C20H28AuS6 (space group P-1) was studied in r2SCAN+rVV10, where its daylight through a 10 nm film equals 95 %, its width of hyperbolic range equals 0.21 eV and its mean interband ε2 from 800 to 2500 nm equals 1.6.
CaNi3AlB (space group P6/mmm) was studied in r²SCAN, where its daylight through a 10 nm film equals 33 %, its width of hyperbolic range equals 0.00 eV and its mean interband ε2 from 800 to 2500 nm equals 38.
Within r²SCAN, Ag2RhCa8 (space group C2/m) is found to have a daylight through a 10 nm film of 53 %, a width of hyperbolic range of 0.00 eV and a mean interband ε2 from 800 to 2500 nm of 29.
Within r²SCAN, Ga2Cu4Sr (space group I4/mcm) is found to have a daylight through a 10 nm film of 45 %, a width of hyperbolic range of 0.00 eV and a mean interband ε2 from 800 to 2500 nm of 27.
Within r²SCAN, ordered Hf0.25Zr0.5Ti0.25N (space group P2/m) is found to have a daylight through a 10 nm film of 64 %, a width of hyperbolic range of 0.00 eV and a mean interband ε2 from 800 to 2500 nm of 10.
AlAg2Sr (space group P6_3/mmc) was studied in r²SCAN, where its daylight through a 10 nm film equals 48 %, its width of hyperbolic range equals 0.16 eV and its mean interband ε2 from 800 to 2500 nm equals 12.
CsCd2F6 (space group P-31m) was studied in r²SCAN, where its daylight through a 10 nm film equals 92 %, its width of hyperbolic range equals 0.22 eV and its mean interband ε2 from 800 to 2500 nm equals 2.3.
Ti2ZrSc3N6 (space group C2/m) was studied in r²SCAN, where its daylight through a 10 nm film equals 75 %, its width of hyperbolic range equals 0.00 eV and its mean interband ε2 from 800 to 2500 nm equals 4.1.
Al2Ca3Si2 (space group Immm) was studied in r²SCAN, where its daylight through a 10 nm film equals 27 %, its width of hyperbolic range equals 0.37 eV and its mean interband ε2 from 800 to 2500 nm equals 9.1.
Ca2AgZn (space group P21/m) was studied in r²SCAN, where its daylight through a 10 nm film equals 46 %, its width of hyperbolic range equals 0.00 eV and its mean interband ε2 from 800 to 2500 nm equals 30.
Within r²SCAN, Ga2Sr3Ge2 (space group Immm) is found to have a daylight through a 10 nm film of 28 %, a width of hyperbolic range of 0.51 eV and a mean interband ε2 from 800 to 2500 nm of 8.1.